We ran PBEsol+DMFT on Heusler TiCo2Al (Fm-3m) (+3.6% biaxial strain in the (001) plane) and found that its electronic specific heat coefficient is 16.364 mJ/(mol K²).
We ran PBEsol+DMFT on TaFe2B4 (Immm) and found that its electronic specific heat coefficient is 29.561 mJ/(mol K²).